Calculated properties

| Crystal | Symmetry | Functional | E_form [eV/atom] |
|---|---|---|---|
| Ni2CuMg3 | P-3m1 | RPA@r2SCAN | -0.11 |